Q: What does r2SCAN+rVV10 give for AlSi5B23 (P1)?
A: The conventional cell volume is 283.0 Å³ and the number of formula units Z is 1.

Task: estimate the DFT (PBEsol) result for RbLiTa2O6 (R32).
Answer: conventional cell volume (hexagonal axes) 371.2 Å³ and number of atoms in the cell 30

Q: What does r2SCAN meta-GGA give for HfZr3Pd2 (P4mm)?
A: The conventional cell volume (6 atoms) is 118.9 Å³.

Q: What does MACE-MPA-0 (machine-learned potential) give for AuCuSn2 (P-3m1)?
A: The conventional cell volume (Z = 1) is 86.10 Å³ and the volume per atom is 21.52 Å³.

Task: estimate the DFT (PBEsol) result for PbZnSe2 (I-42d).
Answer: conventional cell volume (16 atoms) 409.1 Å³

Q: What does BEEF-vdW give for NiNa2CuO4 (P2/m)?
A: The conventional cell volume is 85.40 Å³ and the number of formula units Z is 1.

Q: What does r2SCAN meta-GGA give for Ba3Au4Ge4 (Immm)?
A: The conventional cell volume is 563.9 Å³, the number of formula units Z is 2 and the volume per atom is 25.63 Å³.

Q: What does r2SCAN meta-GGA give for CdZn2In2O6 (R3m)?
A: The conventional cell volume (hexagonal axes, 33 atoms) is 443.6 Å³ and the volume per atom is 13.44 Å³.